Calculated properties

| Compound | Space group | Functional | Adsorption energy of intact N2 (r²SCAN) [eV] |
|---|---|---|---|
| (100) La16RuBi11Te4 surface | I4/mmm, No. 139 | r²SCAN | -0.38 |